Calculated properties

| Formula | Symmetry | Functional | Result |
|---|---|---|---|
| MnCo4 | I4/m, #87 | r2SCAN | cell volume V 114.5 Å³; number of atoms in the cell 10 |
| HfPtS4 | C2/m, #12 | rVV10 | cell volume V 256.1 Å³; number of atoms in the cell 12 |
| LaSnP2 | P4/nmm, #129 | PBE | cell volume V (Z = 2) 209.7 Å³ |
| Be12Ti | I4/mmm, #139 | r2SCAN | cell volume V (26 atoms) 222.8 Å³; volume per atom 8.571 Å³ |
| Bi2Sb2Se3Te3 | Pm, #6 | PBE+D3(BJ) | cell volume V 297.8 Å³; number of formula units Z 1 |
| Ca4Co2NiPtN4 | Fmmm, #69 | MACE-MPA-0 (machine-learned potential) | cell volume V 740.9 Å³; number of atoms in the cell 48 |
| AgNbO(SeO3)2 | Cmcm, #63 | r2SCAN+rVV10 | cell volume V 603.7 Å³; number of formula units Z 4 |
| In4P2NSb | R3m, #160 | r2SCAN | cell volume V (hexagonal axes, Z = 3) 602.9 Å³; volume per atom 25.12 Å³ |
| V2Mn | P-3m1, #164 | PBE | cell volume V 37.20 Å³; number of formula units Z 1 |
| TiFeCo4 | F-43m, #216 | MACE-MPA-0 (machine-learned potential) | cell volume V (Z = 4) 293.3 Å³ |
| Li2MnCoAs2 | P-4m2, #115 | MACE-MPA-0 (machine-learned potential) | cell volume V 90.21 Å³; number of formula units Z 1; volume per atom 15.03 Å³ |
| GaZrO4 | P-1, #2 | r2SCAN | cell volume V (36 atoms) 416.5 Å³ |
| La3Y3Li3Mg2Al | Imm2 | r2SCAN | cell volume V (Z = 2) 678.6 Å³ |
| HfZrSiGeO8 | Pm, #6 | MACE-MPA-0 (machine-learned potential) | cell volume V 136.5 Å³; number of formula units Z 1 |
| PbMgSi2Se6 | Fdd2, #43 | r2SCAN+rVV10 | cell volume V (Z = 8) 2162 Å³ |
| Ta4V7Os2Ir3 | P1 | r2SCAN | cell volume V (16 atoms) 236.3 Å³ |
| Ba3Al4Sb2Si4O22 | P-3, #147 | r2SCAN | cell volume V (Z = 1) 521.9 Å³ |
| LiMgN3O6 | R3m, #160 | r2SCAN | cell volume V (hexagonal axes) 368.5 Å³; number of atoms in the cell 33; volume per atom 11.17 Å³ |
| HfTiAuCu | P4mm, #99 | mBEEF | cell volume V (4 atoms) 65.43 Å³; volume per atom 16.36 Å³ |
| LaCu2GeSi | I4mm, #107 | PBEsol | cell volume V (Z = 2) 170.6 Å³ |
| HfZrAu8 | P4/m, #83 | HSE06 | cell volume V 178.8 Å³; number of formula units Z 1 |
| LiTl3Bi | I4mm | r2SCAN+rVV10 | cell volume V (Z = 2) 268.1 Å³ |
| AlBNAs | P-6m2, #187 | PBE+D3(BJ) | cell volume V 65.18 Å³; number of formula units Z 1; volume per atom 16.30 Å³ |
| Y2ScMg | P4mm, #99 | r2SCAN | cell volume V 114.1 Å³; number of atoms in the cell 4 |